Within r²SCAN+rVV10, K₂ReS₄ (P2₁/m, no. 11) is found to have a magnetisation of 0.062 T and a spin polarisation at Fermi level of 100 %.